formula  space group  functional  cell volume V [Å³]  number of formula units Z
Ba4Zn3HgAs4  P1  HSE06  351.5  1